Q: What does r²SCAN+rVV10 give for BaI2 (barium iodide) in P-3m1, No. 164?
A: The total spin moment per formula unit is 0.00 μB.